DFT results

| Crystal | Space group | Functional | Remark | Result |
|---|---|---|---|---|
| niobium(IV) bromide (NbBr4) | C2/m | HSE06 + SOC | - | undoped electrical conductivity over relaxation time at 900 K 0.00019 ×10¹⁸ per Ω m s |
| Sr2Ca2Bi2S | I4/mmm | r²SCAN + SOC | The undoped crystal's own electrons and holes change the coefficient by 10 μV/K or more up to 10¹⁸ per cm³ at 900 K, and the second set's often at heavier doping and lower temperature too. Those values hang on the gap, and on giving electrons and holes the same relaxation time. r2SCAN usually makes a gap too narrow | undoped electrical conductivity over relaxation time at 300 K 2.7e-06 ×10¹⁸ per Ω m s; undoped electrical conductivity over relaxation time at 600 K 0.0045 ×10¹⁸ per Ω m s; undoped electrical conductivity over relaxation time at 900 K 0.072 ×10¹⁸ per Ω m s |